Computed values

compound; space group; method; result
cubic SnTe2 (tin telluride); #205; SG4; volume of the conventional unit cell (Z = 4) 408.6 Å³
defect chalcopyrite ZnGa2S4; I-4; r2SCAN meta-GGA; volume of the conventional unit cell (14 atoms) 293.4 Å³